Simulation summary

At the r2SCAN+rVV10 shifted to the HSE06 gap level, AlAs2Cs2Na [No. 72] shows a calculated onset above band gap of 0.31 eV, an onset of direct absorption at 10 per μm of 2.76 eV, a direct absorption at 589 nm of 0.00 per μm and an efficiency of an ideal solar cell 0.5 μm thick by direct absorption of 13.0 %.

At the r2SCAN+rVV10 shifted to the HSE06 gap level, AgCl8H2Pu [No. 2] shows a calculated onset above band gap of 0.07 eV, an onset of direct absorption at 10 per μm of 1.56 eV and an efficiency of an ideal solar cell 0.5 μm thick by direct absorption of 30.4 %.